First-principles data

BaAg$_2$Sn$_2$ (space group I4/mmm) by DFT (PBE) => volume of the conventional unit cell 276.6 Å³, number of formula units Z 2
Li$_8$Ti$_{12}$B$_{32}$Cl (space group R-3m) by DFT (r2SCAN) => conventional cell volume (hexagonal axes, 159 atoms) 1573 Å³
Y$_2$Pt$_2$In (space group P4/mbm) by DFT (r2SCAN) => unit-cell volume (Z = 2) 219.7 Å³, volume per atom 21.97 Å³
Ba$_2$SrZr$_3$O$_9$ (space group Cmmm) by MACE-MPA-0 (machine-learned potential) => volume of the conventional unit cell (30 atoms) 456.1 Å³
Y$_3$Pt$_3$InSn$_2$ (space group Amm2) by DFT (r2SCAN) => volume of the unit cell (Z = 2) 389.0 Å³, volume per atom 21.61 Å³
Cd$_2$ZnTe$_3$ (space group I-4m2) by PET-OMat-S (machine-learned potential) => unit cell volume 407.8 Å³, number of formula units Z 2
Cs$_2$MgSn$_3$Se$_8$ (space group P2$_1$2$_1$2$_1$) by optB86b-vdW => volume of the conventional unit cell 1854 Å³, number of formula units Z 4
NaAu$_2$Ag$_2$P$_4$ (space group P-3m1) by PET-OMat-S (machine-learned potential) => cell volume (9 atoms) 194.2 Å³
Tl2Ba2CaCu2O8 (space group I4/mmm) by DFT (PBEsol) => volume of the conventional unit cell (30 atoms) 433.5 Å³, volume per atom 14.45 Å³
Cd$_3$Mg$_2$S$_4$Te (space group R3m) by PET-OMat-S+D3(BJ) (machine-learned potential) => unit cell volume (hexagonal axes) 775.9 Å³, number of formula units Z 3, volume per atom 25.86 Å³
V6Mo3ZnRu2 (space group Immm) by DFT (r2SCAN) => conventional cell volume 331.8 Å³, number of formula units Z 2, volume per atom 13.83 Å³
CsLiP$_2$O$_6$ (space group Fdd2) by DFT (r2SCAN) => unit cell volume 4886 Å³, number of formula units Z 32
Hg$_2$Cd$_4$SeTe$_5$ (space group P3m1) by GAM => unit cell volume (12 atoms) 452.6 Å³, volume per atom 37.72 Å³
TlAt (space group Fm-3m) by PBEsol+SOC => volume of the conventional unit cell (8 atoms) 337.5 Å³
AuCu3-type YPt$_3$ by PBE0 => volume of the conventional unit cell 68.32 Å³, number of formula units Z 1, volume per atom 17.08 Å³
HgZnTe$_2$ (space group P3m1) by DFT (PBEsol) => unit cell volume 124.8 Å³, number of formula units Z 1
Pb3HfZr2O9 (space group Cmmm) by SevenNet-l3i5 (machine-learned potential) => unit-cell volume 442.8 Å³, number of formula units Z 2
monoclinic S2 Se1 Sr2 Te1 (space group No. 6) by rev-vdW-DF2 => unit cell volume 167.9 Å³, number of formula units Z 1, volume per atom 27.98 Å³
betaII-lithium cobalt silicate by r2SCAN+U => volume of the conventional unit cell 162.2 Å³, number of atoms in the cell 16, volume per atom 10.14 Å³
InSb$_2$Se$_4$Br (space group C2/m) by r2SCAN+rVV10 => cell volume (32 atoms) 886.7 Å³
SrLi$_2$Ag (space group Cmcm) by hybrid DFT (HSE06) => volume of the conventional unit cell (16 atoms) 429.2 Å³
PbMg3S4 (space group R3m) by MACE-MPA-0 (machine-learned potential) => unit cell volume (hexagonal axes) 624.1 Å³, number of atoms in the cell 24
HfBCl (space group P-3m1) by r2SCAN+rVV10 => conventional cell volume 90.54 Å³, number of atoms in the cell 6
tetragonal Bi1 Ge1 Sb1 Te4 (space group No. 119) by DFT (PBE) => unit cell volume 475.9 Å³, number of formula units Z 2, volume per atom 33.99 Å³